{"formula": "Fe₈Ge₂B₃", "sg": "Pmmn", "xc": "r2SCAN", "G [GPa]": 101, "Young's modulus [GPa]": 257, "Poisson's ratio σ": 0.27, "theoretical density [g cm⁻³]": 7.68, "B [GPa]": 184, "universal elastic anisotropy (AU)": 0.17}
{"formula": "MnAu7", "sg": "I4/mmm", "xc": "r2SCAN", "G [GPa]": 27.1, "Young's modulus [GPa]": 76.5, "Poisson's ratio σ": 0.41, "theoretical density [g cm⁻³]": 17.2, "B [GPa]": 147, "universal elastic anisotropy (AU)": 0.66}
{"formula": "YPSe", "sg": "P2₁/m", "xc": "r2SCAN", "G [GPa]": 52.9, "Young's modulus [GPa]": 130, "Poisson's ratio σ": 0.23, "theoretical density [g cm⁻³]": 5.16, "B [GPa]": 80.3, "universal elastic anisotropy (AU)": 0.43}
{"formula": "HfMn₂", "sg": "R-3m", "xc": "r2SCAN", "G [GPa]": 93.9, "Young's modulus [GPa]": 193, "Poisson's ratio σ": 0.03, "theoretical density [g cm⁻³]": 10.3, "B [GPa]": 68.2, "universal elastic anisotropy (AU)": 0.07}
{"formula": "BaZnOS (barium zinc oxysulfide)", "sg": "Pca2₁", "xc": "r2SCAN", "G [GPa]": 29.4, "Young's modulus [GPa]": 72.3, "Poisson's ratio σ": 0.23, "theoretical density [g cm⁻³]": 4.93, "B [GPa]": 41.7, "universal elastic anisotropy (AU)": 1.9}
{"formula": "Y₄BTe₃", "sg": "Cmmm", "xc": "r2SCAN+rVV10", "G [GPa]": 43.2, "Young's modulus [GPa]": 107, "Poisson's ratio σ": 0.24, "theoretical density [g cm⁻³]": 5.79, "B [GPa]": 68.1, "universal elastic anisotropy (AU)": 0.41}
{"formula": "Hf₆C₅N", "sg": "C2/m", "xc": "r2SCAN", "G [GPa]": 205, "Young's modulus [GPa]": 485}
{"formula": "SrRh2O6", "sg": "P-31m", "xc": "r2SCAN", "G [GPa]": 40.6, "Young's modulus [GPa]": 108, "Poisson's ratio σ": 0.32, "theoretical density [g cm⁻³]": 5.21, "B [GPa]": 94.1, "universal elastic anisotropy (AU)": 0.85}